First-principles data

Crystal & Space group & Case & Functional & Remark & Result \\
\hline
Te (10$\bar{1}$0)/cubic CdSe (110) heterostructure & - & - & r²SCAN+rVV10 with HSE06 band edges & - & barrier height for holes going from Te to CdSe 0.83 eV; barrier height for electrons going from CdSe to Te -0.15 eV \\
3R-MoS2 & R3m & -0.8% biaxial strain in the (0001) plane & non-SCC DFTB+LJ (tight binding) & - & calculated band gap E$_g$ 1.98 eV \\
monoclinic Pb$_2$V$_3$O$_8$ & C2/m & fixed Pb$_2$Ti$_3$O$_8$ cell & DFT (r2SCAN) & - & calculated band gap E$_g$ 0.38 eV \\
tetragonal Co$_2$PtSi$_2$ & P4/mbm & (100) surface plane, 6.6 Å thick layer & hybrid DFT (HSE06) & doubtful & electron work function 4.78 eV \\
orthorhombic ordered W$_{0.25}$Mo$_{0.75}$B & Imm2 & - & DFT (r2SCAN) & - & elastic stiffness constant C$_{44}$ 232 GPa; elastic stiffness constant C$_{55}$ 230 GPa; elastic stiffness constant C$_{66}$ 260 GPa \\
monoclinic Hf$_6$C$_5$ & C2/m & - & DFT (r2SCAN) & - & shear elastic modulus 166 GPa; modulus of elasticity 394 GPa \\
orthorhombic La$_2$Ni$_3$Ga & Fmmm & - & DFT (r2SCAN) & - & intraband plasma frequency 3.05 eV; root-mean-square Fermi velocity 2.99 ×10⁵ m/s; ρ$_0$ × λ 17.4 ×10⁻¹⁶ Ω m²; min. plasma freq. 3.03 eV; largest principal plasma frequency 3.09 eV; figure of merit ρλ along the optimal transport axis 16.1 ×10⁻¹⁶ Ω m² \\
polar orthorhombic HfO$_2$ & Pca2$_1$ & substitutional aluminum on the hafnium site adjacent to substitutional tantalum on the hafnium site & hybrid DFT (HSE06) & some electrons of Al_Hf–Ta_Hf(-8) may be the host's own; Al_Hf–Ta_Hf(-8) may not be converged; shallow levels aren't counted & most negative thermodynamically stable charge state -8 e \\